Calculated properties

hybrid DFT (HSE06) gives Hf$_{6}$ZrNbN$_{8}$ in P3m1 a DOS near E$_{F}$ (about ±0.4 eV) of 0.190 states/eV per atom.
vdW-DF3-opt2 gives NbNi$_{2}$Cu in Pmmn a DOS near E$_{F}$ (about ±0.4 eV) of 0.649 states/eV per atom.
hybrid DFT (HSE06) predicts that Pd$_{2}$Au$_{3}$AgIn$_{3}$ in P-62m has a DOS near E$_{F}$ (about ±0.4 eV) of 0.287 states/eV per atom.
AM05 gives Lu on the Nb site in Nb$_{3}$Ir in Pm-3n (with 8.33% lutetium) a DOS near E$_{F}$ (about ±0.4 eV) of 0.699 states/eV per atom.
HSE12 predicts that VMo in Pm-3m has a DOS near E$_{F}$ (about ±0.4 eV) of 0.630 states/eV per atom.
DFT (PBEsol) gives a neutral Nb vacancy (4-fold site) in Nb5S2 in P-1 (28-atom cell) a DOS near E$_{F}$ (about ±0.4 eV) of 0.729 states/eV per atom.
AM05+SOC gives a neutral Li vacancy in Li$_{2}$UN$_{2}$ in P-3m1 (30-site supercell) a DOS near E$_{F}$ (about ±0.4 eV) of 0.845 states/eV per atom, a net spin magnetic moment per cell of 7.486 μ_B, a max. atomic spin moment m$_{s}$ of 1.189 μ_B and a largest orbital moment magnitude on any atom of 1.469 μ_B.
vdW-DF-C09 predicts that La$_{4}$CuO$_{7}$ in C2/m has a DOS near E$_{F}$ (about ±0.4 eV) of 0.062 states/eV per atom.
hybrid DFT (HSE06) predicts that Sr$_{4}$Zn in I4/mmm has a DOS near E$_{F}$ (about ±0.4 eV) of 0.900 states/eV per atom.
DFT (r2SCAN) predicts that Zr4Fe7Ge6 in Im-3m (+4.5% biaxial strain in the (001) plane, other dimensions held) has a DOS near E$_{F}$ (about ±0.4 eV) of 0.719 states/eV per atom, an electron spin polarization in an energy window around E$_{F}$ of -45.92 %, a max. atomic spin moment m$_{s}$ of 2.975 μ_B, a strain energy per atom of 47.77 meV atom⁻¹ and an average in-plane normal stress (+ tensile, − compressive) of 10.53 GPa.
DFT (PBEsol) gives Y$_{6}$Ir$_{3}$CoNi$_{2}$Zn$_{3}$ in Imm2 (under uniaxial strain of -2.25% in the [001] direction) a DOS near E$_{F}$ (about ±0.4 eV) of 0.686 states/eV per atom, a strain energy per atom of 3.545 meV atom⁻¹ and a uniaxial stress (+ tensile, − compressive) of -2.633 GPa.
optB88-vdW gives Sb on the Te site (site 6 of 6) in HfMo$_{3}$Se$_{2}$Te$_{6}$ in P3m1 (1 out of 24) a DOS near E$_{F}$ (about ±0.4 eV) of 0.262 states/eV per atom.
hybrid DFT (HSE06) predicts that LaCuPdSb2 in Cmme has a DOS near E$_{F}$ (about ±0.4 eV) of 0.305 states/eV per atom.
DFT (r2SCAN) gives Ta$_{16}$Cu$_{2}$Au$_{2}$AlGa$_{3}$ in I422 (pressurized to 3 GPa) a DOS near E$_{F}$ (about ±0.4 eV) of 0.602 states/eV per atom.
r²SCAN+SOC gives Nb on the vanadium site (next to 6 Al and 6 V) in V$_{5}$Al$_{4}$ in I4/mmm (1 out of 15) a DOS near E$_{F}$ (about ±0.4 eV) of 0.607 states/eV per atom.
DFT (LDA) gives In4Ga2Sb5P in C2 a DOS near E$_{F}$ (about ±0.4 eV) of 0.554 states/eV per atom.
HISS predicts that a neutral Se vacancy (site 3 of 3) in HfSeTe in Cm (27-site supercell) has a DOS near E$_{F}$ (about ±0.4 eV) of 0.348 states/eV per atom.
optB88-vdW gives Sn on the Mg site (next to 3 Ag, 4 Au, 6 Mg and 1 Rh) in Mg$_{4}$RhAu$_{2}$Ag in R-3m (1 out of 16) a DOS near E$_{F}$ (about ±0.4 eV) of 0.306 states/eV per atom.
DFT (PBEsol) gives ZrScRh$_{10}$ in C2/m (-2.25% [100] uniaxial strain, lateral dimensions fixed) a DOS near E$_{F}$ (about ±0.4 eV) of 1.091 states/eV per atom, a strain energy per atom of 8.360 meV atom⁻¹ and a uniaxial stress (+ tensile, − compressive) of -8.653 GPa.
DFT (r2SCAN) gives UAs2 in Pnma (+3.6% biaxial strain in the (100) plane, other dimensions held) a DOS near E$_{F}$ (about ±0.4 eV) of 0.688 states/eV per atom, an electron spin polarization in an energy window around E$_{F}$ of 83.56 % and a max. atomic spin moment m$_{s}$ of 2.053 μ_B. As measured, unstrained UAs2 (tetragonal, P4/nmm) has an ordered moment of 1.6 μB (for U, neutron diffraction).
vdW-DF-cx predicts that a neutral Te vacancy in a sheet of Ti$_{2}$SiAsTe$_{2}$ (24-site supercell) has a DOS near E$_{F}$ (about ±0.4 eV) of 0.500 states/eV per atom.
DFT (PBEsol) gives LaFeSe3 in Pnma a DOS near E$_{F}$ (about ±0.4 eV) of 0.824 states/eV per atom, an electron spin polarization in an energy window around E$_{F}$ of -43.74 % and a max. atomic spin moment m$_{s}$ of 2.365 μ_B.
HISS predicts that ZrNbCu2Si4 in P4mm has a DOS near E$_{F}$ (about ±0.4 eV) of 0.152 states/eV per atom.
r²SCAN-L gives IrAlO$_{4}$ in Pmmm (Pmmm-type order, 50% pairs of dissimilar atoms) a DOS near E$_{F}$ (about ±0.4 eV) of 0.408 states/eV per atom and a max. atomic spin moment m$_{s}$ of 0.016 μ_B.
DFT (r2SCAN) gives CuAl2O4 in I41/amd (remark: doubtful: it relaxed to a cell whose proportions differ from the given one's by over 8%) a DOS near E$_{F}$ (about ±0.4 eV) of 0.125 states/eV per atom, an electron spin polarization in an energy window around E$_{F}$ of -92.30 % and a max. atomic spin moment m$_{s}$ of 0.714 μ_B.
MS-PBEl gives Ba3Rh6Zn2Cd in C2/m a DOS near E$_{F}$ (about ±0.4 eV) of 0.723 states/eV per atom.
rSCAN predicts that Cd$_{3}$HgSb$_{4}$As$_{2}$P$_{2}$ in Cm has a DOS near E$_{F}$ (about ±0.4 eV) of 0.371 states/eV per atom.
DFT (PBEsol) gives Mn$_{4}$FeRu$_{3}$Ni$_{4}$Sn$_{4}$ in P-43m a DOS near E$_{F}$ (about ±0.4 eV) of 0.676 states/eV per atom, an electron spin polarization in an energy window around E$_{F}$ of -2.77 % and a max. atomic spin moment m$_{s}$ of 3.434 μ_B.
r²SCAN+D3(BJ)-ATM gives Pt on the Ir site in CaIrO$_{4}$ in P2$_{1}$/c (1 out of 4) a DOS near E$_{F}$ (about ±0.4 eV) of 0.430 states/eV per atom, an electron spin polarization in an energy window around E$_{F}$ of 44.88 %, a net spin magnetic moment per cell of 3.001 μ_B and a max. atomic spin moment m$_{s}$ of 0.955 μ_B.
HSE12s predicts that In$_{3}$AlN$_{2}$Sb$_{2}$ in Pm has a DOS near E$_{F}$ (about ±0.4 eV) of 0.206 states/eV per atom.
DFT (r2SCAN) gives Sr$_{3}$LiPd$_{3}$ in Cmcm (shear strain of +3.6% between the [010] and [100] directions) a DOS near E$_{F}$ (about ±0.4 eV) of 0.405 states/eV per atom, a strain energy per atom of 2.315 meV atom⁻¹ and a τ of 0.813 GPa.
DFT (PBEsol) gives neutral interstitial O in La$_{6}$RhZn$_{2}$ in P-62m (27-site supercell) a DOS near E$_{F}$ (about ±0.4 eV) of 1.122 states/eV per atom.